[r2SCAN+rVV10] LaY2ScBi4 [P2/m, no. 10]: elastic stiffness constant C44 = 48.5 GPa, elastic stiffness constant C55 = 48.4 GPa, elastic stiffness constant C66 = 35.0 GPa, elastic stiffness constant C15 = -18.1 GPa, elastic stiffness constant C25 = 18.5 GPa, elastic stiffness constant C35 = 0.1 GPa
[DFT (r2SCAN)] Al4GeS7 [Pmn2_1, no. 31]: elastic stiffness constant C44 = 9.6 GPa, elastic stiffness constant C55 = 7.4 GPa, elastic stiffness constant C66 = 16.8 GPa
[DFT (r2SCAN)] MgRhAu2 [P4/mmm, no. 123]: elastic stiffness constant C11 = 196 GPa, elastic stiffness constant C12 = 121 GPa, elastic stiffness constant C13 = 130 GPa, elastic stiffness constant C33 = 193 GPa, elastic stiffness constant C44 = 85.8 GPa, elastic stiffness constant C66 = 56.5 GPa
[DFT (r2SCAN)] Sr2CaNpO6 [P21/c]: elastic stiffness constant C44 = 60.3 GPa, elastic stiffness constant C55 = 52.6 GPa, elastic stiffness constant C66 = 49.3 GPa, elastic stiffness constant C15 = -2.1 GPa, elastic stiffness constant C25 = -7.4 GPa, elastic stiffness constant C35 = 11.3 GPa
[DFT (r2SCAN)] HfMn6Ga6 [Imm2]: elastic stiffness constant C44 = 69.1 GPa, elastic stiffness constant C55 = 62.4 GPa, elastic stiffness constant C66 = 63.7 GPa
[DFT (r2SCAN)] RbLiMoO4 [Cc, no. 9]: elastic stiffness constant C46 = 0.2 GPa
[DFT (r2SCAN)] ScHf2ZrAs4 [P2/m, no. 10]: elastic stiffness constant C44 = 99.3 GPa, elastic stiffness constant C55 = 98.7 GPa, elastic stiffness constant C66 = 71.1 GPa, elastic stiffness constant C15 = -39.1 GPa, elastic stiffness constant C25 = 39.3 GPa, elastic stiffness constant C35 = -0.3 GPa
[DFT (r2SCAN)] PdPtAuSn [F-43m]: elastic stiffness constant C11 = 169 GPa, elastic stiffness constant C12 = 171 GPa, elastic stiffness constant C44 = 52.6 GPa
[r2SCAN+rVV10] Ca2InSbAs [P2_1/m, no. 11]: elastic stiffness constant C46 = 1.5 GPa
[r2SCAN+U] Mn3VO8 [Cmc2_1, no. 36]: elastic stiffness constant C11 = 307 GPa, elastic stiffness constant C12 = 91.5 GPa, elastic stiffness constant C13 = 92.3 GPa, elastic stiffness constant C22 = 297 GPa, elastic stiffness constant C23 = 92.7 GPa, elastic stiffness constant C33 = 225 GPa
[DFT (r2SCAN)] Cu5(SeO3)4Cl2 [P2_1/c, no. 14]: elastic stiffness constant C44 = 27.3 GPa, elastic stiffness constant C55 = 23.3 GPa, elastic stiffness constant C66 = 13.9 GPa, elastic stiffness constant C15 = 15.2 GPa, elastic stiffness constant C25 = -0.6 GPa, elastic stiffness constant C35 = 14.0 GPa
[DFT (r2SCAN)] cubic double perovskite Sr2MgTeO6: elastic stiffness constant C11 = 247 GPa, elastic stiffness constant C12 = 80.5 GPa, elastic stiffness constant C44 = 101 GPa
[r2SCAN+rVV10] Na2ThAs2 [P-3m1, no. 164]: elastic stiffness constant C11 = 102 GPa, elastic stiffness constant C12 = 30.7 GPa, elastic stiffness constant C13 = 29.1 GPa, elastic stiffness constant C33 = 66.0 GPa, elastic stiffness constant C44 = 28.9 GPa, elastic stiffness constant C14 = 2.2 GPa
[DFT (r2SCAN)] Mg8Pd2Zn [C2/m, no. 12]: elastic stiffness constant C11 = 69.7 GPa, elastic stiffness constant C12 = 31.1 GPa, elastic stiffness constant C13 = 37.9 GPa, elastic stiffness constant C22 = 106 GPa, elastic stiffness constant C23 = 49.3 GPa, elastic stiffness constant C33 = 91.8 GPa
[DFT (r2SCAN)] HfTiC [P3m1]: elastic stiffness constant C11 = 344 GPa, elastic stiffness constant C12 = 67.2 GPa, elastic stiffness constant C13 = 50.6 GPa, elastic stiffness constant C33 = 275 GPa, elastic stiffness constant C44 = 19.1 GPa, elastic stiffness constant C14 = 34.0 GPa
[DFT (r2SCAN)] Hf2NiCu3Al2 [P3m1, no. 156]: elastic stiffness constant C11 = 271 GPa, elastic stiffness constant C12 = 99.1 GPa, elastic stiffness constant C13 = 87.4 GPa, elastic stiffness constant C33 = 275 GPa, elastic stiffness constant C44 = 79.8 GPa, elastic stiffness constant C14 = 11.2 GPa